Computed values

(11-20) PrGaO$_{3}$ surface (R-3c) by DFT-r2SCAN => surface energy 1.3 J/m2